First-principles data

intermetallic NbPd₉Al₂ (P4/mmm) by DFT (r2SCAN) → Im ε_inter at ħω = 0.5 eV 30, Im ε_inter at ħω = 0.75 eV 33, Im ε_inter at ħω = 1 eV 42, Im ε_inter at ħω = 1.25 eV 42, Im ε_inter at ħω = 1.5 eV 44, Im ε_inter at ħω = 2 eV 42
intermetallic MoFeNi₆ (P4/mmm) by DFT (r2SCAN) → Im ε_inter at ħω = 3 eV 22, Im ε_inter at ħω = 5 eV 6.7
intermetallic Ti₂Cu₃Ga₃ (Pmmm) by DFT (r2SCAN) → Im ε_inter at ħω = 3 eV 14, Im ε_inter at ħω = 5 eV 12
NbVCo2 (P4/mmm) by DFT (r2SCAN) → Im ε_inter at ħω = 3 eV 29, Im ε_inter at ħω = 5 eV 11